Calculated properties

| compound | symmetry | case | functional | remark | net magnetic moment μ [μ_B/atom] |
|---|---|---|---|---|---|
| MnScCsI₆ | #149 | - | PBEsol | - | 0.6 |
| Mn₄MoNb₅ | #123 | - | r2SCAN | - | 0.0 |
| Fe₅Mn₂Ti | #139 | (001) biaxial strain, ε = -3% | r2SCAN | doubtful | 2.3 |
| Cu2(NO3)4·5H2O | C2/c | - | r²SCAN+rVV10 | - | 0.0 |
| UCe₂Tl₃Se₆ | #12 | - | r²SCAN+rVV10 | - | 0.0 |
| Al₂Co₆Y₃ | #229 | - | r2SCAN | - | 0.6 |
| MnZnGeO₄ | #62 | - | r²SCAN+U | - | 0.0 |
| ordered In₀.₅Al₀.₅O | #61 | - | HSE06 | - | 0.0 |
| VBa₃O₅ | #130 | - | r²SCAN+U | - | 0.0 |
| UMn₂K₂S₆ | #12 | - | r2SCAN | - | 0.9 |
| Y4ScMg | P4/mmm | - | r2SCAN | - | 0.1 |
| Mg3Be7H20 | P21 | - | r²SCANh | - | 0.0 |
| Co₂TiAs | #225 | - | r2SCAN | the magnetic order is undecided | 0.7 |
| Sn₂CoY | #63 | - | r2SCAN | - | 0.0 |
| Ti3Mo2Co | P4/mmm | - | r2SCAN | - | 0.0 |
| CoCuAuNi2 | P4mm | +1.6% biaxial strain in the (001) plane, other dimensions held | PBEsol | - | 0.5 |